First-principles data

Q: What does r²SCAN with HSE06 band edges give for antisite Se on the Al sublattice in defect chalcopyrite Al2ZnSe4 (Wyckoff position 2b at (0, 0, 0.5), most favourable chemical potential limit for the defect) (remark: further charges may be stable)?
A: The midgap formation energy is 1.77 eV.

Task: estimate the r²SCAN with HSE06 band edges result for a Cd monovacancy in wurtz-stannite GaCd2AgS4 (at the defect's most favorable μ limit) (remark: further charges may be stable).
Answer: midgap formation energy 1.62 eV

Task: estimate the r²SCAN with HSE06 band edges result for Al on Ge's site in monoclinic Cu2GeS3 in Cc (in the growth that favours it most).
Answer: midgap formation energy 0.25 eV

Q: What does r²SCAN with HSE06 band edges give for a Se monovacancy in ScAgSe2 in P-3m1, trigonal (at the defect's most favorable μ limit) (remark: further charges may be stable)?
A: The midgap formation energy is 2.20 eV.

Task: estimate the r²SCAN with HSE06 band edges result for a Cl substitutional on O in berlinite (AlPO4) (6c site (0.16, 0.74, 0.78), most favorable growth conditions for this defect).
Answer: midgap formation energy 1.44 eV

Task: estimate the r²SCAN with HSE06 band edges result for a F substitutional on O in KS2O3 in Cc, monoclinic (Wyck. 4a, frac. coords. 0.12 0.06 0.44, most defect-favoring growth limit).
Answer: midgap formation energy 1.41 eV

Task: estimate the r²SCAN with HSE06 band edges result for a Li substitutional on Be in CdBeSi2P4 in I-4, tetragonal (at the defect's most favorable μ limit).
Answer: midgap formation energy 0.14 eV

Task: estimate the r²SCAN with HSE06 band edges result for a S monovacancy in InAg2BS4 in I-4, tetragonal (at the defect's most favorable μ limit).
Answer: midgap formation energy 1.15 eV

Task: estimate the r²SCAN with HSE06 band edges result for a P substitutional on Si in Ag4SiO4 in P4_2/n, tetragonal (in equilibrium with the host's decomposition products) (remark: further charges may be stable).
Answer: midgap formation energy 0.55 eV

Q: What does r²SCAN with HSE06 band edges give for a Ge monovacancy in Ba2Ge in Pnma, orthorhombic (at the defect's most favorable μ limit) (remark: further charges may be stable)?
A: The midgap formation energy is 0.11 eV.

Task: estimate the r²SCAN with HSE06 band edges result for a La substitutional on Ca in tetragonal garnet CaGeO3 (Wyckoff position 8e (0, 0.25, 0.37), at the chemical potential limit most favorable to the defect).
Answer: midgap formation energy -0.48 eV

Task: estimate the r²SCAN with HSE06 band edges result for antisite Al on the Ga sublattice in ordered Ga0.5Al1.5O3 in R-3, rhombohedral (at the defect's most favorable μ limit) (remark: Its formation energy is below zero at every Fermi level, so either the crystal takes up this defect in bulk, or a competing phase that would limit it isn't listed).
Answer: midgap formation energy -0.18 eV

Task: estimate the r²SCAN+rVV10 with HSE06 band edges result for a F substitutional on Te in Zn3Te2Se in Cc, monoclinic (Wyck. 4a, frac. coords. 0.38 0.08 0.14, most defect-favoring growth limit).
Answer: midgap formation energy 1.66 eV

Q: What does r²SCAN with HSE06 band edges give for an Al substitutional on Be in Sn2ZnBeAs4 in I-4, tetragonal (at the defect's most favorable μ limit)?
A: The midgap formation energy is 0.25 eV.

Task: estimate the r²SCAN with HSE06 band edges result for Cl on O's site in Ag5(PO4)Se in P4/nmm (in the growth that favours it most) (remark: further charges may be stable).
Answer: midgap formation energy 1.49 eV

Task: estimate the r²SCAN with HSE06 band edges result for S on O's site in PdB2O4 in I-42d (site 16e at 0.07 0.66 0.25, in the growth that favours it most).
Answer: midgap formation energy 4.36 eV

Q: What does r²SCAN+rVV10 with HSE06 band edges give for H in an interstitial position in Ag2CaSiSe4 in I222, orthorhombic (at the defect's most favorable μ limit)?
A: The midgap formation energy is 0.68 eV.

Q: What does r²SCAN with HSE06 band edges give for interstitial H in Ca4LaO(BO3)3 in Cm (in the growth that favours it most)?
A: The midgap formation energy is 1.36 eV.

Task: estimate the r²SCAN with HSE06 band edges result for an Ag monovacancy in Cd2BiAg3O6 in C2/m, monoclinic (4g site (0, 0.35, 0), chemical potentials set by the decomposition products) (remark: further charges may be stable).
Answer: midgap formation energy 1.92 eV

Q: What does r²SCAN with HSE06 band edges give for a La substitutional on Ca in CrCaO4 in I4_1/amd, tetragonal (at the defect's most favorable μ limit) (remark: further charges may be stable; Its formation energy is below zero at every Fermi level, so either the crystal takes up this defect in bulk, or a competing phase that would limit it isn't listed)?
A: The midgap formation energy is -1.03 eV.

Task: estimate the r²SCAN+rVV10 with HSE06 band edges result for a Te monovacancy in sphalerite ZnTe (at the defect's most favorable μ limit).
Answer: midgap formation energy 2.47 eV

Task: estimate the r²SCAN with HSE06 band edges result for a Li substitutional on Ca in post-titanite CaGe2O5 (at the defect's most favorable μ limit) (remark: further charges may be stable).
Answer: midgap formation energy 1.22 eV

Task: estimate the r²SCAN with HSE06 band edges result for Mg on Li's site in Cs3LiTi7O16 in P1 (in the growth that favours it most) (remark: further charges may be stable).
Answer: midgap formation energy -2.32 eV

Task: estimate the r²SCAN+rVV10 with HSE06 band edges result for an Al substitutional on Sn in SnCdP2 chalcopyrite (at the defect's most favorable μ limit).
Answer: midgap formation energy 0.32 eV

Task: estimate the r²SCAN+rVV10 with HSE06 band edges result for interstitial Cs in CsPrS2 in R-3m (in the growth that favours it most).
Answer: midgap formation energy 1.16 eV

Task: estimate the r²SCAN with HSE06 band edges result for Au on Ti's site in rutile TiO2 in P42/mnm (in the growth that favours it most) (remark: further charges may be stable).
Answer: midgap formation energy 3.30 eV

Q: What does r²SCAN with HSE06 band edges give for a S monovacancy in ordered CuGaTe0.5S1.5 in C2, monoclinic (4c site (0.25, 0.28, 0.75), most favorable growth conditions for this defect) (remark: further charges may be stable)?
A: The midgap formation energy is 1.54 eV.

Q: What does r²SCAN with HSE06 band edges give for antisite Te on the Ba sublattice in Ba2P2TeO9 in P-1, triclinic (Wyckoff position 2i (0.37, 0.81, 0.42), at the chemical potential limit that most favours the defect)?
A: The midgap formation energy is 1.58 eV.

Task: estimate the r²SCAN+rVV10 with HSE06 band edges result for a N substitutional on Te in BaTe3 in P-42_1m, tetragonal (Wyckoff position 4e (0.2, 0.7, 0.5), at the chemical potential limit most favorable to the defect).
Answer: midgap formation energy 3.79 eV

Q: What does r²SCAN+rVV10 with HSE06 band edges give for Br on Se's site in In2TeSe4 in I4/m (in the growth that favours it most)?
A: The midgap formation energy is 1.01 eV.

Q: What does r²SCAN with HSE06 band edges give for a Sb monovacancy in LaSb5O12 in R-3m, rhombohedral (6c site (0, 0, 0.35), most favorable growth conditions for this defect)?
A: The midgap formation energy is 4.79 eV.

Q: What does r²SCAN+rVV10 with HSE06 band edges give for an Al substitutional on Ge in Ag2BaGeSe4 in I222, orthorhombic (at the defect's most favorable μ limit) (remark: Its formation energy is below zero at every Fermi level, so either the crystal takes up this defect in bulk, or a competing phase that would limit it isn't listed)?
A: The midgap formation energy is -0.64 eV.